* Hf2Co2Pd in P4/mbm: r2SCAN total spin moment 0.00 μB/formula unit
* VBiSr₂O₆ in I4mm, tetragonal: r2SCAN total spin moment 0.00 μB/formula unit
* Hg₃AsO₄I in R3, rhombohedral: HSE06+D3 total spin moment 0.00 μB/formula unit
* NiAg2Mn2O6 in R-3: rSCAN (remark: not the ground state) total spin moment 8.00 μB/formula unit
* LaGd2Pb9 in P-3m1: PBEsol+U (remark: another spin order may be lower) total spin moment 14.54 μB/formula unit
* Mg5Al7O16 in P2/m: r2SCAN+rVV10 (remark: the magnetic order is undecided) total spin moment 1.00 μB/formula unit
* RuMn₂Ti₂ in R-3m, rhombohedral: PBEsol (remark: another spin order may be lower) total spin moment 0.80 μB/formula unit
* Mn₄O₇ in P-1, triclinic: r2SCAN+U (remark: the magnetic order is undecided) total spin moment 0.00 μB/formula unit
* Ta₂Sr₂K₂Cs₃O₈F₃ in C2/m, monoclinic: r2SCAN total spin moment 0.00 μB/formula unit
* η2-AlCu: r2SCAN total spin moment 0.00 μB/formula unit
* Sn₂OHCl₂F₃ in P1, triclinic: r2SCAN+rVV10 total spin moment 0.00 μB/formula unit
* AgTi₅Sb₃ in P6₃/mcm, hexagonal: r2SCAN total spin moment 0.56 μB/formula unit
* V4Os in P42/mmc: r2SCAN total spin moment 0.00 μB/formula unit
* Fe₂YS₆ in P-31m, trigonal: optB88-vdW+U+SOC (remark: another spin order may be lower) total spin moment 6.48 μB/formula unit
* Eu2H3Br in P-3m1: r2SCAN total spin moment 14.00 μB/formula unit
* FeK₂P₂O₇ in P-42₁m, tetragonal: r2SCAN+U (remark: the magnetic order is undecided) total spin moment 0.00 μB/formula unit
* Al₄PbFe₅ in P4/mmm, tetragonal: LDA (remark: another spin order may be lower) total spin moment 5.68 μB/formula unit
* CuV2O6 in P4/mmm: r2SCAN (remark: the magnetic order is undecided) total spin moment 1.00 μB/formula unit
* monoclinic VNa₃F₆: r2SCAN+U total spin moment 2.0 μB/formula unit
* Ta₃C₂S₂ in P-3m1, trigonal: r2SCAN total spin moment 0.00 μB/formula unit
* ZrMg₂O₄ in P-4m2, tetragonal: r2SCAN total spin moment 0.00 μB/formula unit
* Sn₄CdSe₅ in P3m1, trigonal: r2SCAN+rVV10 total spin moment 0.00 μB/formula unit
* WTaKO₆ in R3m, rhombohedral: r2SCAN total spin moment 0.00 μB/formula unit
* ZnCsI₃ in Cmc2₁, orthorhombic: r2SCAN+rVV10 total spin moment 0.00 μB/formula unit